Computed values

Crystal & Space group & Theory & Remark & Result \\
\hline
Sr$_2$Cu$_4$AlSi & P$\bar{3}$m1, trigonal & r2SCAN & metallic, and in good metals electrons carry most of the heat & bulk/shear modulus ratio 2.02; longitudinal speed of sound 4.64 km s⁻¹; v$_t$ 2.53 km s⁻¹; average sound velocity 2.82 km s⁻¹; Debye temperature 308 K; κ$_{ph}$,min 0.73 W/m-K \\
MgAu5 & C2/m & r2SCAN & metallic, and in good metals electrons carry most of the heat & bulk/shear modulus ratio 5.54; longitudinal speed of sound 3.24 km s⁻¹; v$_t$ 1.23 km s⁻¹; average sound velocity 1.40 km s⁻¹; Debye temperature 161 K; κ$_{ph}$,min 0.47 W/m-K \\
ZrCo$_3$Ga$_2$ & P$\bar{3}$m1, trigonal & r2SCAN & metallic, and in good metals electrons carry most of the heat & bulk/shear modulus ratio 1.93; longitudinal speed of sound 5.56 km s⁻¹; v$_t$ 3.08 km s⁻¹; average sound velocity 3.43 km s⁻¹; Debye temperature 431 K; κ$_{ph}$,min 1.2 W/m-K \\
CaFeRhGe2 & I-4m2 & r2SCAN & metallic, and in good metals electrons carry most of the heat & bulk/shear modulus ratio 1.98; longitudinal speed of sound 5.07 km s⁻¹; v$_t$ 2.79 km s⁻¹; average sound velocity 3.11 km s⁻¹; Debye temperature 356 K; κ$_{ph}$,min 0.88 W/m-K \\
Ti3Ir3Al2 & R3m & r2SCAN & - & bulk/shear modulus ratio 1.78; longitudinal speed of sound 5.75 km s⁻¹; v$_t$ 3.26 km s⁻¹; average sound velocity 3.62 km s⁻¹; Debye temperature 442 K; κ$_{ph}$,min 1.1 W/m-K \\
BiO$_2$ & I4$_1$/amd, tetragonal & r2SCAN & metallic, and in good metals electrons carry most of the heat & bulk/shear modulus ratio 6.37; longitudinal speed of sound 4.27 km s⁻¹; v$_t$ 1.54 km s⁻¹; average sound velocity 1.75 km s⁻¹; Debye temperature 201 K; κ$_{ph}$,min 0.61 W/m-K \\
MnCuAl2 & P4/mmm & r2SCAN & metallic, and in good metals electrons carry most of the heat & bulk/shear modulus ratio 1.76; longitudinal speed of sound 6.19 km s⁻¹; v$_t$ 3.52 km s⁻¹; Debye temperature 492 K; κ$_{ph}$,min 1.3 W/m-K \\